Calculated properties

HfH₂ on 3C-SiC(110); r²SCAN; specific interfacial energy: 2.01 J/m^2
RhSi on Si(001), with Sr segregation; r²SCAN; specific interfacial energy: 0.93 J/m^2
Re on Ga₂AsSb(001); r²SCAN; specific interfacial energy: 1.40 J/m^2
TiSi on AlAs(110); r²SCAN; specific interfacial energy: 1.45 J/m^2
Mo₂B on SiGe(110); r²SCAN; specific interfacial energy: 1.34 J/m^2
ScIr on AlN(000-1); r²SCAN; specific interfacial energy: 2.17 J/m^2
MoSi2 on Si(111), with segregated Sb; r²SCAN; specific interfacial energy: 1.73 J/m^2
V₂AlC on ZnSe(001); r²SCAN; specific interfacial energy: 0.49 J/m^2
Rh on GaAs(110); r²SCAN; specific interfacial energy: -0.13 J/m^2
Pd₅B₂ on ZnTe(110); r²SCAN; specific interfacial energy: 0.55 J/m^2
Re₃B on c-BN(001); r²SCAN; specific interfacial energy: 4.65 J/m^2
Y₃Si₅ on Si(110), with Ir segregation; r²SCAN; specific interfacial energy: 0.28 J/m^2